First-principles data

Bi4CaSr3Fr4 (Pm, no. 6) by r2SCAN+rVV10 -> cell volume V 541.2 Å³, number of atoms in the cell 12, volume per atom 45.10 Å³
NaCl-type boron arsenide by PBE -> cell volume V (Z = 4) 98.33 Å³
B2Al4AsSb5 (P3m1) by vdW-DF3-opt1 -> cell volume V (12 atoms) 293.7 Å³
Zr4YLa3O14 (R-3m, no. 166) by PBE -> cell volume V (hexagonal axes, Z = 3) 941.4 Å³, volume per atom 14.26 Å³
CaH2 (Fm-3m) by r²SCAN -> cell volume V 159.0 Å³, number of formula units Z 4, volume per atom 13.25 Å³
NiPt3Ge2Si2 (Pm, no. 6) by PET-OMat-S (machine-learned potential) -> cell volume V 122.4 Å³, number of atoms in the cell 8
Nb2B3Br15 (P3) by r2SCAN+D4 -> cell volume V 728.8 Å³, number of atoms in the cell 20
FeMnP2 (Cc, no. 9) by PET-OMat-S (machine-learned potential) -> cell volume V (32 atoms) 372.9 Å³
C14H9I (Pnma, no. 62) by r2SCAN+D4+SOC -> cell volume V 1076 Å³, number of atoms in the cell 96
SnIrHfLi (F-43m, no. 216) by MS2 -> cell volume V 260.3 Å³, number of atoms in the cell 16
Ru3HoB2 (P6/mmm, no. 191) by r²SCAN -> cell volume V 77.82 Å³, number of atoms in the cell 6
Zr3TiN2 (Amm2) by TM -> cell volume V 181.2 Å³, number of atoms in the cell 12
Zr2Pt6B (Fm-3m) by r²SCAN -> cell volume V 565.5 Å³, number of formula units Z 4
Dy2Y2Co9Ga5 (R-3m) by PBE -> cell volume V (hexagonal axes, 54 atoms) 816.5 Å³
Pb2AcKSe4 (I4/mmm, no. 139) by HSE06 -> cell volume V 498.3 Å³, number of formula units Z 2
ReTiBiNaO6 (R3, no. 146) by HSE06 -> cell volume V (hexagonal axes, 30 atoms) 359.7 Å³
NiTiGeSi (Pmn2_1, no. 31) by MACE-MPA-0 (machine-learned potential) -> cell volume V 109.6 Å³, number of atoms in the cell 8
MoTaC2 (P-3m1, no. 164) by PBEsol -> cell volume V (4 atoms) 43.56 Å³, volume per atom 10.89 Å³
BiSb3S4Se2 (Cm, no. 8) by r2SCAN+D3(BJ) -> cell volume V 521.7 Å³, number of formula units Z 2, volume per atom 26.09 Å³
Zn11NiMg (C2/m, no. 12) by r²SCAN -> cell volume V 376.0 Å³, number of atoms in the cell 26, volume per atom 14.46 Å³
SrSn4S5 (Immm) by r²SCAN -> cell volume V (Z = 2) 506.5 Å³, volume per atom 25.32 Å³
AlTlSe2 (I4/mcm, no. 140) by HSE06 -> cell volume V 428.5 Å³, number of formula units Z 4, volume per atom 26.78 Å³
Al5NbTi2 (I4/mmm, no. 139) by r²SCAN -> cell volume V (Z = 2) 253.9 Å³
Al4N2PSb (Cm) by PBEsol (remark: doubtful: the cells may differ in a second way, such as a distortion that only some of them made, so their differences needn't come from the stated change) -> cell volume V 253.8 Å³, number of atoms in the cell 16, volume per atom 15.86 Å³